Calculated properties

Zn3CrN4 in Pmn2_1 by r²SCAN → vibrational entropy (50 K) 8.8 J/(mol K), vibrational entropy (100 K) 37.6 J/(mol K), vibrational entropy (200 K) 98.4 J/(mol K), vibrational entropy (298 K) 150.4 J/(mol K), vibrational entropy (600 K) 267.2 J/(mol K), vibrational entropy (1000 K) 363.2 J/(mol K)
Sc2FeCo3 (10-10) in P6_3/mmc, 8.4 Å film by PBEsol+DMFT → electronic heat capacity coefficient γ 52.812 mJ/(mol K²)
Ba2MoS4 in I4/mmm by PBEsol+DMFT → electronic heat capacity coefficient γ 11.235 mJ/(mol K²)
SnF4 in I4_1/a by r²SCAN → vibrational entropy (50 K) 7.0 J/(mol K), vibrational entropy (100 K) 25.0 J/(mol K), vibrational entropy (200 K) 67.0 J/(mol K), vibrational entropy (298 K) 103.5 J/(mol K), vibrational entropy (600 K) 181.0 J/(mol K), vibrational entropy (1000 K) 242.5 J/(mol K) [experiment: SnF4 (I4/mmm): standard entropy = 115 J/(mol K) (298.15 K)]
YCo5P3 in Pnma by r²SCAN → energy above hull 0.0 meV/atom, cohesive energy 4.98 eV/atom, states at Fermi level 0.38 per eV per atom, unenhanced Sommerfeld coefficient 8.01 mJ/(mol K²), density 7.29 g/cm³
Zr0.45Sr0.33Al0.17La0.05O0.813N0.498 glass by r²SCAN+rVV10 (remark: a learned potential made the glass) → vibrational entropy at 300 K 2.59 k_B per atom, zero-point energy 64.6 meV/atom
TiNbMnCo in P4mm by r²SCAN → energy above hull 70 meV/atom, cohesive energy 4.93 eV/atom, states at Fermi level 0.67 per eV per atom, unenhanced Sommerfeld coefficient 6.32 mJ/(mol K²), density 7.68 g/cm³
VWMo6 in Cmmm by r²SCAN → energy above hull 2 meV/atom, cohesive energy 5.86 eV/atom, states at Fermi level 0.47 per eV per atom, unenhanced Sommerfeld coefficient 8.96 mJ/(mol K²), density 10.94 g/cm³, formation energy with spin-orbit coupling -0.057 eV/atom